First-principles data

According to r²SCAN, tetragonal Fe₂Nd₂O₃Se₂ (I4/mmm) has a largest sphere-integrated spin magnetic moment (4f moments omitted) of 3.19 μB and a min E(other magnetic orders) − min E(altermagnetic orders) of -38 meV per magnetic atom.

At the r²SCAN level, TbCr4Al8 (I4/mmm) shows a largest sphere-integrated spin magnetic moment (4f moments omitted) of 2.90 μB and a min E(other magnetic orders) − min E(altermagnetic orders) of -205 meV per magnetic atom.

At the r²SCAN level, Er-124 (Cu₄ErBa₂O₈) shows a largest sphere-integrated spin magnetic moment (4f moments omitted) of 0.47 μB.